* C12H12Cl2N2Zn [P21/m]: r²SCAN+rVV10 m_e* 12.00 m_e
* La8O8Te3Se [P4/mmm]: r²SCAN m_e* 1.00 m_e
* MgCdS2 [R3m]: r²SCAN m_e* 0.23 m_e
* InGaTeS2 [Cmc21]: r²SCAN+D3(BJ)+SOC m_e* 0.21 m_e